Calculated properties

r²SCAN run on SrPbO3 (Pm-3m) finished: conventional cell volume = 75.72 Å³, number of atoms in the cell = 5
r2SCAN+D3(BJ) run on In2TeSe (P-3m1) finished: conventional cell volume (8 atoms) = 262.0 Å³
revTPSS run on TiZrSiGe (Pmmm) finished: conventional cell volume = 66.27 Å³, number of atoms in the cell = 4
PET-OMat-S (machine-learned potential) run on GaCo2Mn4Si (P-4m2) finished: conventional cell volume (8 atoms) = 92.04 Å³
r²SCAN run on ZnCdSeTe (R3m) finished: conventional cell volume (hexagonal axes, 12 atoms) = 344.2 Å³
PBEsol run on Sc2InAl3As6 (Pm) finished: conventional cell volume = 234.1 Å³, number of formula units Z = 1
HSE06+D3 run on Hg3Se2Br2 (C2/m) finished: conventional cell volume (Z = 8) = 1574 Å³
r2SCAN+D3(BJ) run on orthorhombic WTe2 finished: conventional cell volume = 312.8 Å³, number of atoms in the cell = 12